Formula & Space group & Case & Method & Mean lattice thermal conductivity at 300 K by the Boltzmann equation in PBEsol [W/(m K)] & Lattice thermal conductivity in its worst direction at 300 K by the Boltzmann equation in PBEsol [W/(m K)] & Ratio of the best direction's lattice thermal conductivity to the worst's at 300 K by the Boltzmann equation in PBEsol & Mean width of the phonons, as a share of their frequency, at 300 K by the Boltzmann equation in PBEsol [%] & Share of the lattice thermal conductivity that is tunnelling between modes at 300 K by the Boltzmann equation in PBEsol [%] & measured \\
\hline
tetragonal silver gallium disulfide & - & temperature: 300 & Boltzmann equation in PBEsol & 1.38 & 1.26 & 1.14 & 2.65 & 8.15 & thermal conductivity = 1.4 W/(m K) (chalcopyrite) \\
MgZnO2 & P-4m2 & temperature: 300 & Boltzmann equation in PBEsol & 38.87 & 30.68 & 1.40 & 0.90 & 0.36 & - \\